Calculations on rubidium hexafluoroarsenate(V) [R-3] with r²SCAN yield an electron Frohlich coupling of 6.42, a hole Frohlich coupling of 30.2 and a mean longitudinal polar phonon of 29 meV.

With r²SCAN, we obtain for BiGa3(BO3)4 [R32] an electron Frohlich coupling of 3.40, an electron polaron binding of 215 meV, an electron polaron mass of 2.4 m_e, a hole Frohlich coupling of 4.80, a hole polaron binding of 305 meV and a mean longitudinal polar phonon of 61 meV.

Calculations on Ba2OI2 [Ibam] with r²SCAN+rVV10 and r²SCAN yield an electron Frohlich coupling of 2.81, an electron polaron binding of 72 meV, an electron polaron mass of 0.94 m_e and a mean longitudinal polar phonon of 25 meV.

With r²SCAN, we obtain for In2S3 [R-3c] an electron Frohlich coupling of 0.464, an electron polaron binding of 17 meV, an electron polaron mass of 0.11 m_e, a hole Frohlich coupling of 1.34, a hole polaron binding of 48 meV and a hole polaron mass of 1.0 m_e.

Calculations on Ruddlesden-Popper Ba3Zr2S7 [I4/mmm] with r²SCAN+rVV10 and r²SCAN yield an electron Frohlich coupling of 1.52, an electron polaron binding of 54 meV, an electron polaron mass of 0.47 m_e, a hole Frohlich coupling of 2.40, a hole polaron binding of 86 meV and a hole polaron mass of 1.5 m_e.

With r²SCAN+rVV10 and r²SCAN, we obtain for Tl3VSe4 [I-43m] an electron Frohlich coupling of 2.64, an electron polaron binding of 36 meV, an electron polaron mass of 2.4 m_e and a mean longitudinal polar phonon of 13 meV.